According to DFT-HSE06, Al3Ni2Ti (space group P4/mmm, tetragonal) has a cell volume (Z = 1) of 78.90 Å³ and a volume per atom of 13.15 Å³.

According to DFT-r2SCAN, Ca2Ni7GaP3 (space group I-4m2) has a cell volume of 357.0 Å³ and a number of formula units Z of 2.

At the PET-MAD-S 1.6+D3(BJ) (machine-learned potential) level, SiSn (space group P63mc, hexagonal) shows a cell volume of 108.1 Å³, a number of formula units Z of 2 and a volume per atom of 27.03 Å³.

At the PET-OMat-S (machine-learned potential) level, Al2CuAg (space group R3m, rhombohedral) shows a cell volume (hexagonal axes) of 182.6 Å³ and a number of atoms in the cell of 12.

According to revPBE+D3(BJ), SiO2 (space group Ima2, orthorhombic) has a cell volume (24 atoms) of 418.4 Å³.

According to MACE-MPA-0 (machine-learned potential), Co2IrNb (space group Amm2, orthorhombic) has a cell volume (16 atoms) of 212.8 Å³.

At the HISS level, Sr2PdIn3 (space group Cm) shows a cell volume (12 atoms) of 333.6 Å³ and a volume per atom of 27.80 Å³.

At the PET-OMat-S (machine-learned potential) level, Zn2HgMg2Se5 (space group R3m, rhombohedral) shows a cell volume (hexagonal axes) of 789.7 Å³, a number of formula units Z of 3 and a volume per atom of 26.32 Å³.

According to PET-MAD-S 1.6 (machine-learned potential), Pt3Ir5 (space group P4/mmm, tetragonal) has a cell volume of 117.0 Å³, a number of atoms in the cell of 8 and a volume per atom of 14.63 Å³.

According to DFT-PBEsol, Zr4B2TeSe (space group P-6m2, hexagonal) has a cell volume of 142.7 Å³ and a number of formula units Z of 1.

At the DFT-r2SCAN level, rock-salt RbBr shows a cell volume of 332.3 Å³, a number of formula units Z of 4 and a volume per atom of 41.54 Å³.

According to DFT-PBEsol, Mg5SrP4 (space group P-3m1, trigonal) has a cell volume of 209.5 Å³, a number of atoms in the cell of 10 and a volume per atom of 20.95 Å³.

According to DFT-r2SCAN, ScBi2Ba3O9 (space group P-3m1, trigonal) has a cell volume of 230.9 Å³ and a number of formula units Z of 1.

According to DFT-PBEsol, Zr2SrBaO6 (space group Amm2, orthorhombic) has a cell volume of 285.3 Å³ and a number of formula units Z of 2.

According to SevenNet-l3i5 (machine-learned potential), AgZn2AlSe4 (space group I-42m) has a cell volume (16 atoms) of 391.4 Å³.

At the DFT-r2SCAN level, Al2ZnSrS5 (space group P21, monoclinic) shows a cell volume of 407.2 Å³, a number of formula units Z of 2 and a volume per atom of 22.62 Å³.

At the r²SCAN+D3(BJ) level, C14H4I6N4 (space group P-1, triclinic) shows a cell volume of 522.9 Å³ and a number of atoms in the cell of 28.

According to DFT-r2SCAN, CoNi2Ge2 (space group Pbcm) has a cell volume of 249.2 Å³ and a number of formula units Z of 4.

At the PET-MAD-S 1.6 (machine-learned potential) level, InGaN2 (space group P4/mmm, tetragonal) shows a cell volume of 44.36 Å³ and a number of formula units Z of 1.

According to DFT-PBEsol, MoTiN2 (space group P-6m2, hexagonal) has a cell volume of 38.84 Å³ and a number of atoms in the cell of 4.

According to MACE-MPA-0 (machine-learned potential), BaCaY4O8 (space group F-43m) has a cell volume of 961.7 Å³ and a number of atoms in the cell of 56.

At the r²SCAN+U level, TiP2O7 (space group P21, monoclinic) shows a cell volume of 262.0 Å³ and a number of formula units Z of 2.

According to DFT-PBEsol, MoCrN2 (space group Pmm2, orthorhombic) has a cell volume of 35.69 Å³, a number of formula units Z of 1 and a volume per atom of 8.921 Å³.

At the DFT (LDA) level, BiOCl (space group P4/nmm, tetragonal) shows a cell volume (6 atoms) of 106.5 Å³.

At the PET-OMAD-S (machine-learned potential) level, zinc-blende AlP (space group F-43m) shows a cell volume (8 atoms) of 163.7 Å³.

According to PET-OMAD-S (machine-learned potential), CdZnHgBeS4 (space group Cm, monoclinic) has a cell volume (Z = 2) of 325.2 Å³.

According to DFT-r2SCAN, AgHf2TeO8 (space group Cmmm) has a cell volume of 296.2 Å³ and a number of atoms in the cell of 24.

At the PET-OMAD-S+D3(BJ) (machine-learned potential) level, C6H3I3 (space group C2/c, monoclinic) shows a cell volume (Z = 4) of 828.8 Å³.

According to DFT-r2SCAN, Sn3InPd12 (space group P4/mmm, tetragonal) has a cell volume (Z = 1) of 256.2 Å³.

At the DFT-HSE06 level, Mg3NiO4 (space group Pm-3m) shows a cell volume (8 atoms) of 73.52 Å³.

According to PBE+D3(BJ), V2S2SeTe (space group P3m1) has a cell volume (6 atoms) of 114.6 Å³.

At the DFT-r2SCAN level, TiNb2O6 (space group P42/mnm) shows a cell volume of 205.0 Å³ and a number of formula units Z of 2.